{"formula": "Hg4CdO4", "sg": "C2/m, no. 12", "xc": "r2SCAN+rVV10", "mass density [g/cm3]": 10.82, "E_compound − E_competing phases [meV/atom]": 24, "E_coh per atom [eV/atom]": 2.32}